Task: estimate the GGA-PBEsol result for neutral Al on the Ni site (Al_Ni) (9-fold site) in Al1 Ni1 Y1 in P-62m, hexagonal (supercell size: 27 atoms).
Answer: density of states within about 0.4 eV of the Fermi level 0.685 states/eV per atom

Task: estimate the vdW-DF-C09 result for Al2 Ni1 Os1 in P4/mmm, tetragonal.
Answer: density of states within about 0.4 eV of the Fermi level 0.290 states/eV per atom

Q: What does optB88-vdW give for Sc4SeS3 in Pm-3m?
A: The density of states within about 0.4 eV of the Fermi level is 0.521 states/eV per atom.

Task: estimate the WC result for B2 Co3 Lu1 in P6/mmm, hexagonal.
Answer: density of states within about 0.4 eV of the Fermi level 0.640 states/eV per atom

Task: estimate the MS2 result for Li on the Pd site (Li_Pd) (4-fold site) in La1 Pd2 Sb2 in P4/nmm, tetragonal (25% Li-doped) (remark: doubtful: the average over energy may be far from the value at the Fermi level itself, and can even change the other way).
Answer: density of states within about 0.4 eV of the Fermi level 0.363 states/eV per atom

Q: What does PW91 give for Li1 Zn1 in Pmma, orthorhombic?
A: The density of states within about 0.4 eV of the Fermi level is 0.320 states/eV per atom.

Q: What does GGA-PBE give for B6 Nb1 Ti2 in R-3m, rhombohedral?
A: The density of states within about 0.4 eV of the Fermi level is 0.242 states/eV per atom, the shear modulus (Hill average) is 237.7 GPa, the Young's modulus (Hill average) is 549.8 GPa, the highest zone-centre vibration of the computed cell is 872.1 cm⁻¹, the Poisson's ratio (Hill average) is 0.156 and the longitudinal speed of sound in a polycrystal is 10.51 km/s.

Q: What does r2SCAN+D3(BJ) give for W on the Mo site (W_Mo) in MoAlB MAB phase (5.56% W-doped)?
A: The density of states within about 0.4 eV of the Fermi level is 0.200 states/eV per atom.

Q: What does GGA-PBE give for In3Al3N4P2 in Cm?
A: The density of states within about 0.4 eV of the Fermi level is 0.076 states/eV per atom.

Task: estimate the GFN1-xTB (tight binding) result for a neutral interstitial Cu atom (Cu_i) in C1 Si7 in P-43m, cubic (supercell size: 32 atoms).
Answer: density of states within about 0.4 eV of the Fermi level 0.395 states/eV per atom

Task: estimate the GGA-PBE result for Al1 Mg4 Sb1 in R-3m, rhombohedral (remark: doubtful).
Answer: density of states within about 0.4 eV of the Fermi level 0.214 states/eV per atom

Q: What does GGA-PBE give for bcc W?
A: The density of states within about 0.4 eV of the Fermi level is 0.468 states/eV per atom.